{"formula": "O8 Pu1 Sr1 Te2", "sg": "C2/m", "xc": "r²SCAN+rVV10", "abs(m_spin) on Pu (SOC) [Bohr magnetons]": 1.55, "net spin moment μS from a spin-orbit calculation [μB per formula unit]": 1.89}
{"formula": "Ca1 F6 Rb1 Ti1", "sg": "Imma", "xc": "r²SCAN+U", "E_f [eV atom⁻¹]": -3.73}
{"formula": "amorphous Si44Y31Sc25 oxynitride with 21% N", "xc": "a learned potential", "specific mass [g/cc]": 3.812, "number density of atoms [atoms/nm³]": 77.847, "mean cationic coordination number": 5.259}
{"formula": "Ge2 S3 Sb1", "sg": "P2_1/m", "case": "at a temperature of 300 K", "xc": "r²SCAN+rVV10", "median group velocity vg of the heat carriers in the direction of maximum thermal conductivity [km s⁻¹]": 1.8, "κ-weighted median phonon lifetime for transport along the most conductive direction [ps]": 4.2}
{"formula": "K1 Li1 O5 Si2", "sg": "P2_1", "xc": "HSE06 hybrid DFT", "computed minimum direct energy gap [eV]": 6.72}
{"formula": "Pd3Zn3Si", "sg": "R-3m", "xc": "r2SCAN meta-GGA", "remark": "metallic, and in good metals electrons carry most of the heat", "K/μ": 3.91, "compressional wave velocity [km s⁻¹]": 4.73, "S-wave velocity VS [km s⁻¹]": 2.07, "average sound speed v_avg [km s⁻¹]": 2.33, "Debye temperature θD [K]": 281, "minimal lattice thermal conductivity (k_min) [W m-1 K-1]": 0.81}
{"formula": "Cu1 Sr2 Zn7", "sg": "P-4m2", "xc": "r2SCAN meta-GGA", "distance between the nearest copper and zinc atoms [Å]": 2.50, "NN Zn–Zn separation [Å]": 2.50, "distance between the nearest strontium and copper atoms [Å]": 3.35}
{"formula": "Li8 P2 Se1", "sg": "Immm", "xc": "r2SCAN meta-GGA", "CBM effective mass [m_0]": 0.44}
{"formula": "Mn1 S8 Ti3", "sg": "R-3m", "xc": "r²SCAN+rVV10", "manganese 3d occupation number per atom": 5.3, "centroid of the occupied Mn 3d PDOS (EF = 0) [eV]": -3.81, "titanium 3d occupation number per atom": 2.6, "sulfur 3p occupation number per atom": 4.5, "centroid of the occupied S 3p PDOS (EF = 0) [eV]": -3.11}
{"formula": "OsTe2Cl12", "sg": "P-1", "xc": "r²SCAN+rVV10", "magnetic moment per atom [μ_B/atom]": 0.00}
{"formula": "Si→Bi substitution at the CoSi2(001)/Si(001) interface (0.5 ML Co model)", "case": "1.69 x 10^14 cm^-2", "xc": "HSE06 hybrid DFT", "remark": "an idealized interface; the same calculation in r2SCAN failed its lab check", "electron barrier height [eV]": 0.79, "Schottky barrier height to p-type material, φBp [eV]": 0.37}
{"formula": "Gd2 O7 Ti2", "sg": "Cmc2_1", "xc": "r2SCAN meta-GGA", "mean atomic volume [Å3/atom]": 12.0}
{"formula": "Lu5Sn3O", "sg": "I4/mcm", "xc": "r2SCAN meta-GGA", "magnetization [T]": 0.059, "spin polarization P at the Fermi energy [%]": 69}
{"formula": "cubic strontium zirconate (100) with a rock-salt potassium fluoride (100) overlayer", "xc": "r²SCAN+rVV10 with HSE06 band edges", "hole barrier from the film into the substrate [eV]": -4.35, "electron barrier from the substrate into the film [eV]": -0.803}
{"formula": "Li1 O1 Rb1", "sg": "Pnma", "xc": "rev-vdW-DF2", "magnetic moment per atom [μ_B/atom]": 0.00}
{"formula": "Ce1 Na1 S1 Se1", "sg": "R3m", "xc": "r²SCAN+rVV10", "Bader volume averaged over Na sites [Å3]": 9.7, "Bader volume averaged over Ce sites [Å3]": 20.7, "Bader volume averaged over Se sites [Å3]": 38.4, "Bader volume averaged over S sites [Å3]": 34.8}
{"formula": "Co4 La1 Y1", "sg": "Pmmm", "xc": "r2SCAN meta-GGA", "bulk modulus K [GPa]": 96}
{"formula": "hcp Au", "sg": "P63/mmc", "xc": "r2SCAN meta-GGA", "light transmittance τv of a 10 nm layer [%]": 48, "spectral width of the hyperbolic regime [eV]": 0.00, "mean imaginary part of the interband dielectric function from 800 to 2500 nm": 0.36}
{"formula": "Al3 As1 P2", "sg": "P-4m2", "case": "P = 3 GPa", "xc": "r2SCAN meta-GGA", "(V − V0)/V0 [%]": -3.208}
{"formula": "cinnabar-type HgSe", "case": "at a temperature of 300 K", "xc": "r²SCAN+rVV10", "frequency ω at which the normalized cumulative κL reaches 50% [cm-1]": 23, "frequency ω at which the normalized cumulative κL reaches 90% [cm-1]": 85}
{"formula": "a-O66.67Hf33.33", "case": "substitutional Se on the O site, averaged over sites", "xc": "HSE06 hybrid DFT", "remark": "this method failed its lab check; a learned potential made the glass", "double donor level (+/2+) above Ev [eV]": 3.09, "double donor level (+/2+) below Ec [eV]": 2.53, "donor level (0/+) above Ev [eV]": 1.90, "donor ionization energy (0/+) [eV]": 3.72, "acceptor ionization energy (-/0) [eV]": 4.98, "acceptor level (-/0) below Ec [eV]": 0.64}
{"formula": "Fe1 Mn1 Si5", "sg": "Pm", "xc": "r2SCAN meta-GGA", "magnetic moment per atom [μ_B/atom]": 0.00}
{"formula": "In_Si at the abrupt SiO2/Si(001) interface", "case": "1.69 x 10^14 cm^-2", "xc": "HSE06 hybrid DFT", "remark": "an idealized interface; this method failed its lab check", "E(impurity at interface) − E(impurity in bulk Si) [eV]": -0.11}
{"formula": "La4 O8 Pt1", "sg": "Cmmm", "case": "(021) surface plane", "xc": "r²SCAN+U+rVV10", "remark": "perhaps lowered by a distortion", "E_surf [J m⁻²]": 0.98}
{"formula": "KTlGeSeS2", "sg": "P-1", "xc": "r²SCAN+rVV10", "principal EFG component Vzz at the K site [×10²¹ V/m²]": 1.49, "K-site field-gradient asymmetry parameter": 0.10, "magnitude of CQ(K) [MHz]": 2.18, "highest nuclear quadrupole resonance frequency of potassium [MHz]": 1.09, "principal EFG component Vzz at the Tl site [×10²¹ V/m²]": -11.2, "Tl-site field-gradient asymmetry parameter": 0.32}
{"formula": "Ag2 Cd1 S1 Se3 Si1", "sg": "Cm", "case": "vacancy on the S sublattice", "xc": "DD-RSH-CAM", "transition level (0/2+) above Ev [eV]": 0.53, "transition level (0/2+) below Ec [eV]": 1.38, "acceptor ionization energy (-/0) [eV]": 1.62, "acceptor level (-/0) below Ec [eV]": 0.29}
{"formula": "Al11 N1 O15", "sg": "P1", "xc": "r2SCAN meta-GGA", "remark": "signs depend on the cell's orientation", "electronic term of the EO tensor element r12 [pm/V]": 0.06, "electronic term of the EO tensor element r33 [pm/V]": 0.08, "electronic term of the EO tensor element r61 [pm/V]": 0.06, "electronic term of the EO tensor element r43 [pm/V]": -0.04, "electronic term of the EO tensor element r22 [pm/V]": 0.02, "electronic term of the EO tensor element r51 [pm/V]": -0.02}
{"formula": "Ga2 Mn5 Si1", "sg": "I4/mmm", "xc": "r2SCAN meta-GGA", "remark": "the magnetic order is undecided", "magnetic moment per atom [μ_B/atom]": 0.84}
{"formula": "Ti6CoPt", "sg": "I4/mmm", "xc": "DFT (PBEsol)", "electronic density of states near the Fermi level (within about 0.2 eV) [states/eV per atom]": 1.198}
{"formula": "a-(SiO2)0.75(MgO)0.25", "xc": "r²SCAN+rVV10", "remark": "a learned potential made the glass", "k_min(300 K) in the Cahill-Pohl model [W m-1 K-1]": 1.1, "high-temperature minimum thermal conductivity (Cahill model) [W m-1 K-1]": 1.3, "longitudinal sound velocity [km s⁻¹]": 6.15, "shear wave velocity [km s⁻¹]": 3.59}
{"formula": "Ta4W3Rh", "sg": "Pmmm", "xc": "r2SCAN meta-GGA", "C11 [GPa]": 402, "C12 [GPa]": 190, "C13 [GPa]": 183, "C22 [GPa]": 385, "C23 [GPa]": 196, "C33 [GPa]": 399}
{"formula": "Ge2 Ir1 La2", "sg": "C2/m", "xc": "r2SCAN meta-GGA", "E_f [eV atom⁻¹]": -0.93}